Computed values

Compound, Space group, Functional, Result
In₂AuNi, "P-3m1, no. 164", r²SCAN, unit cell volume 78.68 Å³; number of atoms in the cell 4
TiZr₂HfO₈, "P-42m, no. 111", r²SCAN, unit cell volume 130.1 Å³; number of atoms in the cell 12
CuY₄Se₃, "I4/mmm, no. 139", r2SCAN+rVV10, unit cell volume (16 atoms) 377.3 Å³
Ga₂Na₂GeS₆, "Fdd2, no. 43", optB86b-vdW, unit cell volume (88 atoms) 2064 Å³
Sr2Hg4TlIn, R-3m, PET-OMAD-S (machine-learned potential), "unit cell volume (hexagonal axes, 24 atoms) 625.4 Å³; volume per atom 26.06 Å³"
Li2NbVS4, P-6m2, GGA-PBEsol, unit cell volume 117.4 Å³; number of atoms in the cell 8
Ca12Bi2PSb3O3, Fmm2, GGA-PBEsol, unit cell volume (Z = 4) 2059 Å³; volume per atom 24.51 Å³
Re₂NaO₆, "Fm-3m, no. 225", GGA-PBEsol, unit cell volume 435.6 Å³; number of formula units Z 4
Rb15Ga(BF4)Br12Cl3, R3m, r2SCAN+rVV10, "unit cell volume (hexagonal axes, 108 atoms) 3763 Å³"
La3Al2Ge2, Immm, GGA-PBE, unit cell volume (14 atoms) 367.9 Å³; volume per atom 26.28 Å³
Al₂In₂Te₃S₃, "Cm, no. 8", r2SCAN+rVV10, unit cell volume 558.2 Å³; number of formula units Z 2
PtNiCu2, Cm, GGA-PBEsol, unit cell volume (Z = 2) 97.29 Å³
silver tantalate, "R-3c, no. 167", GGA-PBEsol, unit cell volume (hexagonal axes) 358.6 Å³; number of formula units Z 6
La3Rh4Ge4, Immm, r²SCAN, unit cell volume 451.1 Å³; number of formula units Z 2
CuLi₄NBrCl, "Imm2, no. 44", HISS, unit cell volume 260.3 Å³; number of atoms in the cell 16; volume per atom 16.27 Å³
Ga₃AsSb₂, "P3m1, no. 156", GGA-PBEsol, unit cell volume 159.6 Å³; number of atoms in the cell 6